First-principles data

1. AlB₂N₃ (#156), +2% biaxial strain parallel to (112̄0): PBEsol theoretical energy gap 2.62 eV
2. Ba2PaSb3 (C2/m): HSE06 theoretical energy gap 0.97 eV